Ir3 Se8 (R-3, rhombohedral) by r2SCAN → unit-cell volume (hexagonal axes, 33 atoms) 653.4 Å³, volume per atom 19.80 Å³
perovskite ScCrO3 by r2SCAN+U → unit-cell volume 199.4 Å³, number of formula units Z 4
Se1 V1 (P-6m2, hexagonal) by LAK → unit-cell volume 31.72 Å³, number of formula units Z 1
Ag1 Ir4 S8 (C2/m, monoclinic) by r2SCAN → unit-cell volume 456.8 Å³, number of formula units Z 2
RbNa2F3 (Immm) by LDA → unit-cell volume 178.7 Å³, number of formula units Z 2
Mo6AgC (P4mm) by r2SCAN → unit-cell volume 1167 Å³, number of atoms in the cell 80
Ga4 Ni1 Ru2 Sc1 (R-3m, rhombohedral) by r2SCAN → unit-cell volume (hexagonal axes, 24 atoms) 350.2 Å³, volume per atom 14.59 Å³
As3 Be4 K1 (P4/mmm, tetragonal) by PET-OMat-S (machine-learned potential) → unit-cell volume (8 atoms) 141.1 Å³
Mg2Zn2SeTe3 (P-4m2) by r2SCAN+rVV10 → unit-cell volume 232.5 Å³, number of formula units Z 1, volume per atom 29.06 Å³
Cs4HFCl2 (Cmmm) by SevenNet-0 (machine-learned potential) → unit-cell volume (16 atoms) 569.8 Å³, volume per atom 35.61 Å³
Pt1 Sr1 Te1 (I4_1md, tetragonal) by WC → unit-cell volume 315.4 Å³, number of atoms in the cell 12
body-centered cubic Mo by r2SCAN → unit-cell volume 31.35 Å³, number of atoms in the cell 2
InAl3Te4 (P63mc) by rev-vdW-DF2 → unit-cell volume 518.8 Å³, number of formula units Z 2
Cd3 Mg2 S5 (C2/m, monoclinic) by r2SCAN+rVV10 → unit-cell volume 382.0 Å³, number of formula units Z 2
Ir3Ge7-type Mo3Sb7 by PBEsol → unit-cell volume 868.3 Å³, number of formula units Z 4
Ag1 O8 Rb3 Se2 (P-3m1, trigonal) by r2SCAN → unit-cell volume (Z = 1) 244.9 Å³